Cu(111)/GeO₂(110) (rutile structure) interface / r²SCAN+rVV10 (remark: this method failed a lab check: a work of adhesion's change between two substrates) / W_sep: 1.30 J/m2 / metal–substrate work of adhesion W_a (not exceeding 2σ_metal): 1.30 J/m2 / angle of contact: 107 deg
orthorhombic Ta₃I₇(110)/monoclinic As₂Te₃(100) / r²SCAN+rVV10 / W_sep: 0.18 J/m2 / shortest film–substrate distance: 3.43 angstrom / interface dipole: -0.14 eV
TiO₂(112) (I4₁/amd)/orthorhombic MgGeN₂(010) / r²SCAN+rVV10 / W_sep: 2.28 J/m2 / shortest film–substrate distance: 1.77 angstrom / interface dipole: 1.65 eV
cubic PtP₂(100)/orthorhombic LaYO₃(100) / r²SCAN+rVV10 / W_sep: 1.50 J/m2 / shortest film–substrate distance: 1.63 angstrom / interface dipole: 2.10 eV
cubic BaF₂(110)/tetragonal Ba₂ZrO₄(110), fit 3 / r²SCAN+rVV10 / W_sep: 0.825 J/m2 / shortest film–substrate distance: 2.13 angstrom / interface dipole: -1.31 eV
V(110) on Al-ended Ti3AlC2(0001) (312 MAX structure) / r²SCAN+rVV10 / W_sep: 3.95 J/m2 / metal–substrate work of adhesion W_a (not exceeding 2σ_metal): 3.95 J/m2 / angle of contact: 69 deg / equilibrium interface separation d_eq: 2.12 angstrom
β-MoTe₂(001)/hexagonal WC(10-10) / r²SCAN+rVV10 / W_sep: 0.469 J/m2 / shortest film–substrate distance: 3.24 angstrom / ΔΦ (film relative to the substrate): -0.956 eV
rhombohedral Bi(0001)/α-Mg₃Sb₂(0001) / r²SCAN+rVV10 (remark: this method failed a lab check: work of separation) / W_sep: 0.534 J/m2
orthorhombic SrNbO₃(010)/orthorhombic perovskite SrRuO₃(010) / r²SCAN+rVV10 / W_sep: 3.97 J/m2 / shortest film–substrate distance: 2.10 angstrom / ΔΦ (film relative to the substrate): -2.34 eV
2L-PdSeS / r²SCAN+rVV10 (remark: this method failed a lab check: work of separation) / work of separation W_sep: 0.407 J/m2
Fm-3m Rb2O(111) on R-3m BaSiF6(11-20) / r²SCAN+rVV10 / W_sep: 0.470 J/m2 / shortest film–substrate distance: 2.36 angstrom / interface dipole: -2.56 eV
P63/mmc Tm(0001) on R-3m AgScO2(01-12) / r²SCAN+rVV10 (remark: this method failed a lab check: work of separation) / W_sep: 3.80 J/m2
orthorhombic ScAlN₂(010) [wurtzite (10-10)]/tetragonal MnF₂(100) / r²SCAN+rVV10 / W_sep: 2.57 J/m2 / shortest film–substrate distance: 2.07 angstrom / interface dipole: -2.32 eV
Cmcm SrSn(010) on I4/mcm CsN3(101) / r²SCAN+rVV10 (remark: this method failed a lab check: work of separation) / W_sep: 0.415 J/m2
orthorhombic NbB(111)/rhombohedral CaPdF₆(01-12) / r²SCAN+rVV10 (remark: this method failed a lab check: work of separation) / W_sep: 3.94 J/m2
rhombohedral NiS(02-21)/cubic CdTe(110) / r²SCAN+rVV10 (remark: this method failed a lab check: work of separation) / W_sep: 0.47 J/m2
cementite-type Cr₃C(010)/tetragonal Ba₄As₂O(101), fit 2 / r²SCAN+rVV10 (remark: this method failed a lab check: work of separation) / W_sep: 1.77 J/m2
Fm-3m Mg2Si(111) on R-3m RbLaO2(10-14), fit 3 / r²SCAN+rVV10 / W_sep: 0.884 J/m2 / shortest film–substrate distance: 2.00 angstrom / interface dipole: 2.36 eV
fcc Co(111)/hexagonal MnTe(10-12) / r²SCAN+rVV10 (remark: this method failed a lab check: work of separation) / W_sep: 1.78 J/m2
cubic ZnSe(100)/rhombohedral CaCN₂(01-12) / r²SCAN+rVV10 / W_sep: 0.708 J/m2 / shortest film–substrate distance: 2.08 angstrom / interface dipole: 1.55 eV
hexagonal Ti₂InN(0001)/tetragonal BaTe₃(100) / r²SCAN+rVV10 (remark: this method failed a lab check: work of separation) / W_sep: 2.99 J/m2
I4/mcm RbN3(112) on I4/mmm Bi2O2Se(103) / r²SCAN+rVV10 / W_sep: 0.45 J/m2 / shortest film–substrate distance: 2.51 angstrom / interface dipole: -0.77 eV
orthorhombic TiGe₂(010)/rhombohedral Bi(01-12), fit 2 / r²SCAN+rVV10 / W_sep: 0.881 J/m2 / shortest film–substrate distance: 2.78 angstrom / ΔΦ (film relative to the substrate): 0.584 eV
Im-3m Nb(110) on Pc Ag2ZnSiO4(010) / r²SCAN+rVV10 (remark: this method failed a lab check: work of separation) / W_sep: 3.03 J/m2